Calculated properties

Calculations on ZrTeSeS [P21/m, No. 11] with r2SCAN+rVV10 yield a cell volume V of 196.3 Å³ and a number of formula units Z of 2.
Calculations on Sc(SO4)(OH) [C2/c, No. 15] with r²SCAN yield a conventional cell volume (32 atoms) of 377.0 Å³.
With PET-OMat-S (machine-learned potential), we obtain for Ti3GaN [P4/mbm, No. 127] a unit cell volume of 138.6 Å³ and a number of formula units Z of 2.
With LDA, we obtain for Li2Sr2PAs [P-6m2, No. 187] a unit cell volume of 129.7 Å³ and a number of formula units Z of 1.
Calculations on CsCuO2 [Immm, No. 71] with r2SCAN+rVV10 yield a volume of the conventional unit cell of 341.8 Å³, a number of formula units Z of 4 and a volume per atom of 21.36 Å³.
With PBE, we obtain for In2AlPAs2 [I-4m2, No. 119] a conventional cell volume of 315.8 Å³ and a number of atoms in the cell of 12.
Calculations on ordered Hg0.25Mg0.75S0.25Te0.75 [P3m1, No. 156] with MS-B86bl yield a unit-cell volume (8 atoms) of 254.8 Å³ and a volume per atom of 31.85 Å³.
Calculations on AcSc(BO3)2 [R-3] with r²SCAN yield a volume of the unit cell (hexagonal axes) of 368.4 Å³, a number of atoms in the cell of 30 and a volume per atom of 12.28 Å³.
With MACE-MPA-0 (machine-learned potential), we obtain for TlLiZn3O4 [Cm, No. 8] a conventional cell volume of 237.0 Å³, a number of atoms in the cell of 18 and a volume per atom of 13.16 Å³.
Calculations on CrVO4-type indium vanadate with r²SCAN yield a volume of the conventional unit cell (24 atoms) of 325.4 Å³.
Calculations on ordered In0.5Ga0.25Al0.25P [P3m1, No. 156] with r²SCAN yield a unit cell volume of 184.2 Å³, a number of atoms in the cell of 8 and a volume per atom of 23.02 Å³.
Calculations on ordered Ta0.5Nb0.5WC [P3m1, No. 156] with PBEsol yield a unit cell volume of 77.76 Å³ and a number of atoms in the cell of 6.
With BEEF-vdW, we obtain for Ti3NbCu2 [P4/mmm, No. 123] a unit-cell volume of 94.40 Å³ and a number of formula units Z of 1.
Calculations on Ta2MoAu [Fm-3m, No. 225] with PBEsol yield a conventional cell volume (Z = 4) of 271.0 Å³.
Calculations on RbRuS2 [C2/c] with PET-OMat-S (machine-learned potential) yield a unit-cell volume of 440.3 Å³ and a number of formula units Z of 4.
With GFN1-xTB (tight binding), we obtain for GeSi2N4 [R3m, No. 160] a volume of the unit cell (hexagonal axes, 42 atoms) of 396.8 Å³ and a volume per atom of 9.449 Å³.